According to GGA-PBEsol, NaCsGeBr6 (No. 216) has a volume of the conventional unit cell (Z = 4) of 1272 Å³. At the SevenNet-l3i5+D3(BJ) (machine-learned potential) level, Cd3Hg2STe4 (No. 1) shows a unit cell volume of 327.1 Å³, a number of formula units Z of 1 and a volume per atom of 32.71 Å³. According to r²SCAN, magnesium silicofluoride (No. 148) has a unit-cell volume (hexagonal axes, Z = 3) of 268.8 Å³. According to HSE06, BaIn2O4 (P21/c) has a conventional cell volume (Z = 8) of 826.0 Å³ and a volume per atom of 14.75 Å³.